At the PBEsol level, Nb2Fe3Ga (P63/mmc) shows a max. current spin polarization P_max over all directions (e–ph scattering only) of 0.00 %, a magnitude of the mean phonon-limited current spin polarization of 0.00 % and a phonon-limited electrical resistivity at 300 K in the lowest-resistivity direction of 120.05 μΩ·cm.